Computed values

| Compound | Symmetry | Functional | Energy above the convex hull [meV atom⁻¹] | Cohesion energy [eV atom⁻¹] | DOS at the Fermi level [per eV per atom] | Sommerfeld parameter γ from the bare DOS at EF [mJ/(mol K²)] | Volumetric mass density [g cm⁻³] |
|---|---|---|---|---|---|---|---|
| Sc2GaC | P63/mmc | r2SCAN | 70 | 5.25 | 0.56 | 5.32 | 4.13 |